First-principles data

compound, space group, method, result
Y-Al-Sn compound Y6AlSn, P4/mmm, optB88-vdW, volume of the unit cell (Z = 1) 217.6 Å³
rubidium hexafluorobismuthate (RbBiF6), R-3, r2SCAN, "unit cell volume (hexagonal axes, 24 atoms) 401.3 Å³; volume per atom 16.72 Å³"
tetragonal silicon disulfide, -, r2SCAN+D4, unit cell volume 260.3 Å³; number of formula units Z 4
BaIn2P2, P21/m, r2SCAN, unit cell volume 555.0 Å³; number of formula units Z 4